First-principles data

Calculations on monoclinic RbCoVSe3 in P2_1/m with DFT (r2SCAN) yield a unit cell volume (Z = 2) of 294.7 Å³. With PET-OMAD-S (machine-learned potential), we obtain for NaPS2 in R3m a volume of the conventional unit cell (hexagonal axes) of 220.9 Å³, a number of atoms in the cell of 12 and a volume per atom of 18.41 Å³. With r²SCAN+D4, we obtain for orthorhombic Ge2SeS in Pmn2_1 a volume of the conventional unit cell of 181.0 Å³, a number of formula units Z of 2 and a volume per atom of 22.62 Å³. Calculations on Fe2TiO4 in Imma with rev-vdW-DF2 yield a volume of the unit cell of 296.5 Å³ and a number of atoms in the cell of 28. With HSE03, we obtain for Cu2Ag7 in P-31m a volume of the unit cell of 149.5 Å³ and a number of atoms in the cell of 9. With DFT (LDA), we obtain for monoclinic TaSbO5 in Pm a conventional cell volume of 94.81 Å³ and a number of formula units Z of 1. Calculations on hexagonal zinc telluride in P6_3mc with DFT (LDA) yield a unit-cell volume of 106.6 Å³ and a number of atoms in the cell of 4. With WC, we obtain for tetragonal SrAu2Ge2 in I4/mmm a unit cell volume of 219.3 Å³ and a number of atoms in the cell of 10. With DFT (r2SCAN), we obtain for monoclinic ScHO in P2_1/c a volume of the conventional unit cell of 133.0 Å³ and a number of formula units Z of 4. Calculations on monoclinic HfTiGe2Si2 in C2 with PET-MAD-S 1.6 (machine-learned potential) yield a volume of the unit cell of 191.1 Å³ and a number of formula units Z of 2. With DFT (r2SCAN), we obtain for tetragonal Tm5Rh4Ge10 in P4/mbm a unit cell volume of 704.5 Å³, a number of atoms in the cell of 38 and a volume per atom of 18.54 Å³. With r²SCAN+rVV10, we obtain for trigonal K3Zn2GaSb3 in P31m a volume of the conventional unit cell (9 atoms) of 279.4 Å³. Calculations on hexagonal ZrAuGa in P-6m2 with DFT (r2SCAN) yield a conventional cell volume of 111.1 Å³ and a number of formula units Z of 2. With PBE+D3, we obtain for rhombohedral GaAlAsSb in R3m a unit cell volume (hexagonal axes, 12 atoms) of 319.8 Å³ and a volume per atom of 26.65 Å³. With PBE+D3, we obtain for Cu2ZnSnS4 in I-4 a unit cell volume (16 atoms) of 316.9 Å³. With PET-OMat-S (machine-learned potential), we obtain for monoclinic MgCd2ZnTe4 in Cm a unit cell volume of 546.1 Å³, a number of formula units Z of 2 and a volume per atom of 34.13 Å³. With DFT (r2SCAN), we obtain for beta-magnesium silicide a unit cell volume of 254.7 Å³, a number of formula units Z of 4 and a volume per atom of 21.22 Å³. Calculations on tetragonal ordered IrGa0.2Al0.8 in P4/mmm with CHGNet 0.3.0 (machine-learned potential) yield a cell volume of 138.2 Å³ and a number of atoms in the cell of 10. With DFT (r2SCAN), we obtain for Rb3AlO3 in C2/m a volume of the conventional unit cell of 544.6 Å³ and a number of formula units Z of 4. Calculations on rhombohedral BaCu4P2 in R-3m with DFT (r2SCAN) yield a unit cell volume (hexagonal axes) of 348.7 Å³ and a number of formula units Z of 3. With DFT (r2SCAN), we obtain for Sc3HfN4 in Pm-3m a cell volume V of 91.04 Å³ and a number of formula units Z of 1. With rVV10, we obtain for rhombohedral Pt3Te4Se2 in R3 a cell volume V (hexagonal axes, Z = 3) of 673.2 Å³. With PET-MAD-S 1.6+D3(BJ) (machine-learned potential), we obtain for Hg2TeSe in P-4m2 a unit cell volume of 128.1 Å³, a number of formula units Z of 1 and a volume per atom of 32.02 Å³. Calculations on monoclinic PdSiS2Se in C2/m with r²SCAN+rVV10 yield a cell volume V (20 atoms) of 434.3 Å³. Calculations on tetragonal zirconium dihydride with DFT-PBEsol yield a volume of the conventional unit cell (6 atoms) of 53.58 Å³. With DFT (r2SCAN), we obtain for monoclinic lithium metatitanate a volume of the unit cell of 421.9 Å³ and a number of formula units Z of 8. Calculations on orthorhombic CeAcTaN4 in Cmcm with DFT (r2SCAN) yield a conventional cell volume (Z = 4) of 427.3 Å³. Calculations on Ba2Ga2Al2Se5S3 in P1 with DFT (r2SCAN) yield a unit cell volume of 392.7 Å³, a number of formula units Z of 1 and a volume per atom of 28.05 Å³. With EAM (force field), we obtain for Ti5Co6Ni in Immm (remark: doubtful: it relaxed to a cell whose proportions differ from the given one's by over 8%) a volume of the unit cell of 328.0 Å³, a number of formula units Z of 2 and a volume per atom of 13.67 Å³. With PET-OMAD-S (machine-learned potential), we obtain for SC16 gallium arsenide a conventional cell volume of 334.3 Å³ and a number of atoms in the cell of 16. Calculations on trigonal LiCr(TeO3)2 in P3 with r²SCANh yield a unit cell volume (10 atoms) of 136.5 Å³ and a volume per atom of 13.65 Å³. Calculations on tetragonal Ca5Si3 in I4/mcm with DFT-PBEsol yield a unit-cell volume (Z = 4) of 832.6 Å³.